Calculated properties

Nb<sub>La</sub> in 3R-LaCuO<sub>2</sub> (1 out of 8) was studied in SOGGA (remark: doubtful: the moment doesn't fit the electron count, so bands are partly filled on this k-mesh), where its total spin moment m<sub>s</sub> of the cell equals 0.939 μB and its maximum atom-resolved spin moment equals 0.669 μB.